Within r2SCAN, harmonic, FeIr [Pm-3m] is found to have an upper-to-lower edge frequency ratio of the lowest phonon band gap (r2SCAN, 1 if no gap) of 1.33, a phonon zero-point energy computed with the r2SCAN functional of 33.2 meV per atom and a DFT (r2SCAN) vibrational entropy at T = 298 K of 63.6 J/(mol K).